DFT results

We ran PBEsol on cubic Cs1 O3 Sb1 (No. 221) and found that its conventional cell volume is 70.76 Å³, its number of formula units Z is 1 and its volume per atom is 14.15 Å³.
When rhombohedral Cu1 La1 S1 Sb1 (No. 166) is calculated with MACE-MPA-0 (machine-learned potential), the conventional cell volume (hexagonal axes) is 612.0 Å³ and the number of formula units Z is 6.
We ran r2SCAN on Pb3MnS4 (P4/nmm) and found that its conventional cell volume (Z = 2) is 426.9 Å³.
We ran PBEsol on orthorhombic Hf2 P1 Pd1 (No. 63) and found that its unit cell volume (16 atoms) is 289.9 Å³.